Formula & Space group & Theory & Result \\
\hline
Sn2SSe & Amm2, #38 & rev-vdW-DF2 & unit cell volume 204.4 Å³; number of formula units Z 2 \\
Ti6Al2P & P-62m, #189 & PBEsol & cell volume V 142.6 Å³; number of atoms in the cell 9 \\
HfTaC2 & P-3m1 & PBEsol & unit-cell volume 48.76 Å³; number of formula units Z 1 \\
RuNi7Si8 & Cm, #8 & r2SCAN & volume of the unit cell (Z = 2) 389.2 Å³ \\